La4BiAs3 (Pmmm, no. 47) by r2SCAN+rVV10 => mean Bader atomic volume of lanthanum 23.6 Å³, mean Bader atomic volume of bismuth 43.1 Å³, mean Bader atomic volume of arsenic 37.2 Å³
C13H12Cl2FeN3O3 (P-1, no. 2) by r2SCAN+rVV10 => electron effective mass at 2° from the a axis 15 m_e
Y3Pd4Sn (Pm, no. 6) by r²SCAN => absorption cross section per unit volume of a small sphere in water from 400 to 700 nm 20 μm²/μm³, absorption cross section per unit volume of a small sphere in water from 700 to 1350 nm 6.1 μm²/μm³
TaW2MoB4 (Pmm2, no. 25) by r²SCAN => ⟨ε_2^inter⟩ (800–2500 nm) 46
Ti2Cu3Al (P63/mmc, no. 194) by r²SCAN => mean Bader effective charge Q_B of Ti 1.16 e, mean Bader effective charge Q_B of Cu -1.11 e, mean Bader effective charge Q_B of Al 1.00 e
K3TaSeTe3 (R3m, no. 160), +2.4% uniaxial deformation along [1-100] by HSE06 (remark: without LO-TO splitting) => highest-frequency Γ mode without LO–TO splitting 285 1/cm
ZB InP by r2SCAN+rVV10 and r2SCAN => effective LO phonon energy ħω_LO 42 meV
CrRh2Ni5 (Pbam, no. 55), neutral rhodium-on-nickel antisite defect (Rh_Ni) (site 1 of 3), calculated in a cell of 32 atoms by HSE06 => mean density of states in a window of roughly ±0.4 eV centred on E_F 0.800 states/eV per atom
Ba(AsF6)(BF4) (Pnma, no. 62) by r2SCAN shifted to the HSE06 gap => RI at 589 nm (along a) 1.38, index of refraction for b-polarized light (589 nm) 1.38, refractive index at 589 nm for light polarized along c 1.39
SnGe2 (Imma, no. 74), (001) face, 12.0 Å film with H-terminated surfaces by HSEsol => calculated E_g 0.67 eV
In2GaN2As (P3m1, no. 156), using the In2AlN2As cell parameters by PET-OMat-S (machine-learned potential) (remark: without LO-TO splitting) => highest-frequency Γ mode without LO–TO splitting 590 1/cm
Mn3NiRh4 (Pmmm, no. 47) by r2SCAN + SOC => Ni orbital magnetic moment (spin quantization axis along b) 0.042 μ_B